Sr₄Pb₄SiGe₃ (Pm) by GGA-PBEsol → volume of the conventional unit cell 340.2 Å³, number of formula units Z 1
W₂Re₂S₃Se₅ (P3m1) by PBE+D3(BJ) → volume of the conventional unit cell 223.3 Å³, number of formula units Z 1
Ba₅C₂F₂ (R3̄m) by r²SCAN → volume of the conventional unit cell (hexagonal axes, 27 atoms) 995.8 Å³
KNi₃TeO₈ (R3̄) by r2SCAN+U → volume of the conventional unit cell (hexagonal axes) 572.9 Å³, number of atoms in the cell 39, volume per atom 14.69 Å³
Hf₃TiBi₂P₂ (P3m1) by PET-OMAD-S (machine-learned potential) → volume of the conventional unit cell 160.8 Å³, number of formula units Z 1, volume per atom 20.11 Å³
InScAlN₃ (P3m1) by r²SCAN → volume of the conventional unit cell 64.83 Å³, number of formula units Z 1, volume per atom 10.80 Å³
B₄P₃N (P4̄3m) by PET-OMAD-S (machine-learned potential) → volume of the conventional unit cell 80.35 Å³, number of atoms in the cell 8
CsCl-type ruthenium monoaluminide by GGA-PBE → volume of the conventional unit cell 27.13 Å³, number of atoms in the cell 2
Er₂CuAl₃ (R3̄m) by SevenNet-0 (machine-learned potential) → volume of the conventional unit cell (hexagonal axes) 341.3 Å³, number of formula units Z 3
MgHg3O4 (P-1) by r2SCAN+rVV10 → volume of the conventional unit cell 112.8 Å³, number of atoms in the cell 8, volume per atom 14.10 Å³
Ca2In2SbAs (Pm) by PET-OMAD-S (machine-learned potential) → volume of the conventional unit cell 171.1 Å³, number of formula units Z 1
silver tetracyanoborate (P4̄3m) by MS2 → volume of the conventional unit cell 188.8 Å³, number of formula units Z 1
Heusler TiNi₂Sn by r²SCAN → volume of the conventional unit cell 223.7 Å³, number of atoms in the cell 16
Rb₃Au₃P₂ (R3̄m) by r2SCAN+rVV10 → volume of the conventional unit cell (hexagonal axes) 678.5 Å³, number of formula units Z 3
BaAg₂SnSeS₂Te (P1) by GGA-PBEsol → volume of the conventional unit cell (8 atoms) 216.8 Å³
YAuGe (P63mc) by SCAN → volume of the conventional unit cell 122.9 Å³, number of atoms in the cell 6
Ti2V2C3N (R-3m) by vdW-DF2 → volume of the conventional unit cell (hexagonal axes) 238.3 Å³, number of atoms in the cell 24, volume per atom 9.928 Å³
Ag2CuHF6 (Pmn21) by r2SCAN+U → volume of the conventional unit cell (Z = 2) 260.4 Å³
CuTa2O6 (P42/mnm) by r²SCAN → volume of the conventional unit cell (Z = 2) 204.7 Å³, volume per atom 11.37 Å³
Sc₃AsTe₃ (I4₁32) by r²SCAN → volume of the conventional unit cell 1507 Å³, number of formula units Z 8
SnGe2Sb2Se6 (R3m) by rev-vdW-DF2 → volume of the conventional unit cell (hexagonal axes, Z = 3) 857.2 Å³
Na₂LiVCl₆ (R3) by r2SCAN+U → volume of the conventional unit cell (hexagonal axes) 661.5 Å³, number of atoms in the cell 30
ScRuCoIn (F-43m) by r²SCAN → volume of the conventional unit cell (16 atoms) 250.0 Å³, volume per atom 15.63 Å³
Hf₄SnAsN₂ (P6̄m2) by r²SCAN → volume of the conventional unit cell (8 atoms) 127.8 Å³, volume per atom 15.98 Å³